DFT results

Q: What does r2SCAN give for Hf₂VFe₅B₂ (No. 127)?
A: The total spin moment is 0.29 μB/formula unit.

Task: estimate the r2SCAN result for BaHgSn (P63/mmc).
Answer: net magnetic moment 0.00 μB per formula unit

Task: estimate the r²SCAN+U result for BaLa3Mn4O10 (Cc).
Answer: total spin moment 0.00 μB per formula unit

Task: estimate the r²SCAN+rVV10 result for K₂BaI₄ (No. 9).
Answer: net moment 0.00 μB/formula unit

Q: What does r2SCAN give for Cd₃C₂O₅(CO₃)₂ (No. 5)?
A: The total magnetic moment is 0.00 μB per formula unit.

Task: estimate the PBE result for L10 iron palladium (No. 123).
Answer: net moment 3.29 μB/formula unit

Task: estimate the r²SCAN+rVV10 result for Rb₂TeSe₄ (No. 12).
Answer: net magnetic moment 0.00 μB per formula unit

Task: estimate the r2SCAN result for ZnAl₂C₂ (No. 122).
Answer: total spin moment 0.00 μB per formula unit

Task: estimate the HSE06 result for Ba₂FeO₃ (No. 14).
Answer: net moment 0.00 μB/formula unit

Q: What does PBE give for Pd3Tl2Se2 (R-3m)?
A: The net magnetic moment is 0.00 μB per formula unit.

Q: What does PBEsol give for Mn₂SSe (No. 156) (remark: another spin order may be lower)?
A: The net magnetic moment per f.u. is 9.84 μB.

Q: What does r²SCAN+U give for TiTaO₃ (No. 2)?
A: The total spin moment is 0.00 μB/formula unit.

Task: estimate the r2SCAN result for Zr₃VO₈ (No. 221) (remark: another spin order may be lower).
Answer: magnetic moment 1.00 μB/formula unit

Q: What does r2SCAN give for Zr₃V₂Ge₃ (No. 193)?
A: The net moment is 0.00 μB/formula unit.

Q: What does r2SCAN give for TaRuP (No. 216)?
A: The magnetic moment per formula unit is 0.00 μB.

Task: estimate the HISS result for CoNi₃ (No. 139).
Answer: magnetic moment per formula unit 4.20 μB